Computed values

Within DFT-r2SCAN, BaO6Sr5 [C2/m, no. 12] is found to have a volume of the unit cell (24 atoms) of 430.3 Å³.

NiRhP3S [Pc] was studied in DFT-r2SCAN, where its volume of the unit cell equals 172.6 Å³ and its number of formula units Z equals 2.

Within DFT-HSE06, BaH6MgSr [P3m1, no. 156] is found to have a conventional cell volume of 117.6 Å³ and a number of atoms in the cell of 9.

As2Ga5N2P [R3m, no. 160] was studied in PET-OMat-S (machine-learned potential), where its unit cell volume (hexagonal axes, Z = 3) equals 542.8 Å³ and its volume per atom equals 18.09 Å³.